DFT results

Crystal	Space group	System	Theory	Result
C14H14O6	P-1	-	r2SCAN+rVV10	mean Bader basin volume V_Bader of C 8.8 Å³; mean Bader basin volume V_Bader of H 5.9 Å³; mean Bader basin volume V_Bader of O 15.3 Å³
Y3PdPt2In3	P-62m	-	DFT-r2SCAN	shear modulus 38.7 GPa; Young's modulus (Y) 103 GPa; transverse contraction ratio 0.34; density 9.44 g/cm^3; inverse volume compressibility 105 GPa; universal anisotropy index (5G_V/GR + KV/KR − 6) 0.61
Rb2PdP2	Cmcm	300 K	r2SCAN+rVV10	lattice thermal conductivity κL in the a direction 0.94 W m⁻¹ K⁻¹; κph ∥ b 0.82 W m⁻¹ K⁻¹; c-axis phonon thermal conductivity kph 1.7 W m⁻¹ K⁻¹
CaPt3ZnAl	P2/m	-	DFT-r2SCAN	lowest zone-centre optic mode frequency (negative when imaginary) 58.29 1/cm
Hf4InC2Bi	P-6m2	-	DFT-r2SCAN	shear modulus 84.8 GPa; Young's modulus (Y) 211 GPa; transverse contraction ratio 0.24; density 12.4 g/cm^3; inverse volume compressibility 137 GPa; universal anisotropy index (5G_V/GR + KV/KR − 6) 0.00
CoNi	R-3m	-	DFT-r2SCAN	slope of ln(magnetic moment) vs. ln(volume) 0.68; inverse volume compressibility 217 GPa
K4MnF6	R-3c	-	r2SCAN+U	energy above hull (E_hull) 8 meV per atom; density 2.89 g/cm^3
rock-salt chromium monocarbide	-	biaxially strained by -1.6% in the (110) plane	PBEsol+DMFT	calculated energy gap 0.00 eV